Calculated properties

Compound  Symmetry  Theory  Mean Bader charge (C) [e]  Mean Bader charge (H) [e]  Mean Bader charge (O) [e]  Mean Bader charge (N) [e]  Mean Bader charge (S) [e]
C28H26N4O10S2  P-1  r2SCAN+rVV10  0.40  0.23  -1.27  -1.28  0.33